{"formula": "Pb4SSe2Te", "sg": "No. 160", "xc": "HSE", "energy of formation [eV per atom]": -0.6}